DFT results

compound & space group & functional & result \\
\hline
tetragonal Ag$_8$Tl & I4/mmm & r2SCAN+rVV10 & unit cell volume 319.0 Å³; number of formula units Z 2 \\
BeSiP2 & I-42d & r2SCAN+D4 & unit cell volume 264.0 Å³; number of formula units Z 4 \\
TlUTeO6 & Imma & r2SCAN meta-GGA & unit cell volume (Z = 4) 627.1 Å³ \\
orthorhombic CaB$_2$Te$_4$ & Cccm & DFT-LDA & cell volume V 707.0 Å³; number of formula units Z 4 \\
rhombohedral PbAs$_2$Te$_4$ & R-3m & DFT-LDA & conventional cell volume (hexagonal axes) 590.4 Å³; number of atoms in the cell 21 \\
tetragonal Cd$_3$S$_2$Se & I-4m2 & DFT (PBEsol) & unit-cell volume (Z = 2) 308.4 Å³ \\
orthorhombic Al$_2$InGaP$_3$Sb & Amm2 & SevenNet-0 (machine-learned potential) & volume of the conventional unit cell 384.9 Å³; number of formula units Z 2 \\
monoclinic SrCo$_3$P$_2$ & C2/m & r2SCAN meta-GGA & cell volume (24 atoms) 360.2 Å³ \\
triclinic Y$_2$ZnNiSe$_5$ & P1 & r2SCAN+rVV10 & unit-cell volume 1806 Å³; number of atoms in the cell 72 \\
tetragonal RuCo$_4$Si$_{10}$ & I4/mmm & MACE-MPA-0 (machine-learned potential) & cell volume V (Z = 2) 401.5 Å³; volume per atom 13.38 Å³ \\
Nb4AuC3 & P63/mmc & r2SCAN meta-GGA & unit cell volume (16 atoms) 210.1 Å³; volume per atom 13.13 Å³ \\
cubic Pb$_3$WO$_6$ & Fm-3m & DFT-LDA & cell volume (Z = 4) 611.5 Å³ \\
orthorhombic CdZn$_3$Se$_2$Te$_2$ & Pmm2 & PET-OMat-S+D3(BJ) (machine-learned potential) & conventional cell volume 214.6 Å³; number of formula units Z 1 \\
tetragonal Tl$_4$HgI$_2$Br$_4$ & P4/mnc & r2SCAN+rVV10 & volume of the conventional unit cell (Z = 2) 722.9 Å³; volume per atom 32.86 Å³ \\
rhombohedral SrMgOS & R3m & MACE-MPA-0 (machine-learned potential) & cell volume (hexagonal axes) 212.3 Å³; number of atoms in the cell 12 \\
tetragonal Ti$_6$MoNi & I4/mmm & DFT (PBEsol) & unit-cell volume 244.9 Å³; number of formula units Z 2 \\
orthorhombic Cu$_2$GeTeSe$_2$ & Cmc2$_1$ & HSEsol & cell volume V 543.1 Å³; number of formula units Z 4 \\
orthorhombic Pt$_5$Pd & Cmmm & MACE-MPA-0 (machine-learned potential) & unit cell volume 187.3 Å³; number of atoms in the cell 12 \\
orthorhombic Ga$_2$BiSb$_2$ & Cmc2$_1$ & BEEF-vdW & cell volume V (40 atoms) 1336 Å³ \\
ZrTi2Si2Ge & Cmmm & PET-OMat-S (machine-learned potential) & cell volume 196.8 Å³; number of formula units Z 2; volume per atom 16.40 Å³ \\
monoclinic Ni$_5$Cu$_6$ & C2/m & r2SCAN meta-GGA & unit cell volume 240.7 Å³; number of atoms in the cell 22 \\
hexagonal Na$_5$Mg & P-62m & DFT-LDA & unit cell volume (6 atoms) 184.0 Å³ \\
monoclinic Au$_2$AgZn & C2/m & HSE06 hybrid DFT & cell volume V (8 atoms) 134.6 Å³ \\
A15 niobium-germanium & - & r2SCAN meta-GGA & cell volume V (8 atoms) 136.3 Å³ \\